Calculated properties

- BaGaZn (C2/m): r²SCAN energy above hull 31 meV/atom, cohesive energy 2.50 eV/atom, states at Fermi level 0.53 per eV per atom, unenhanced Sommerfeld coefficient 3.75 mJ/(mol K²), density 5.55 g/cm³
- ordered Hf$_{0.75}$Ti$_{0.25}$Pt (Pm): r²SCAN energy above hull 27 meV/atom, cohesive energy 6.95 eV/atom, states at Fermi level 0.60 per eV per atom, unenhanced Sommerfeld coefficient 2.84 mJ/(mol K²), density 15.67 g/cm³, formation energy with spin-orbit coupling -1.141 eV/atom
- Rb4Pu3HfS8 (R-3m): r²SCAN+rVV10 energy above hull 16 meV/atom, cohesive energy 4.74 eV/atom, states at Fermi level 0.53 per eV per atom, unenhanced Sommerfeld coefficient 20.0 mJ/(mol K²), density 5.76 g/cm³, formation energy with spin-orbit coupling -1.863 eV/atom
- Ag$_3$Ba$_2$In$_2$ (Cmcm): r²SCAN energy above hull 47 meV/atom, cohesive energy 2.86 eV/atom, states at Fermi level 0.49 per eV per atom, unenhanced Sommerfeld coefficient 8.19 mJ/(mol K²), density 6.80 g/cm³
- Al$_7$Au$_2$Sc$_3$ (R-3m): r²SCAN energy above hull 62 meV/atom, cohesive energy 4.22 eV/atom, states at Fermi level 0.39 per eV per atom, unenhanced Sommerfeld coefficient 11.0 mJ/(mol K²), density 5.60 g/cm³, formation energy with spin-orbit coupling -0.558 eV/atom
- GaGe$_2$Ni$_7$ (I4/mmm): r²SCAN energy above hull 90 meV/atom, cohesive energy 4.51 eV/atom, states at Fermi level 0.41 per eV per atom, unenhanced Sommerfeld coefficient 9.6 mJ/(mol K²), density 8.45 g/cm³
- LiRbSe$_2$Tl (C2/m): r²SCAN+rVV10 energy above hull 81 meV/atom, cohesive energy 2.99 eV/atom, states at Fermi level 0.10 per eV per atom, unenhanced Sommerfeld coefficient 1.15 mJ/(mol K²), density 4.82 g/cm³, formation energy with spin-orbit coupling -0.938 eV/atom
- Hf$_4$Ni$_3$Rh (Pmm2): r²SCAN energy above hull 21 meV/atom, cohesive energy 6.20 eV/atom, states at Fermi level 0.65 per eV per atom, unenhanced Sommerfeld coefficient 12.24 mJ/(mol K²), density 12.51 g/cm³, formation energy with spin-orbit coupling -0.599 eV/atom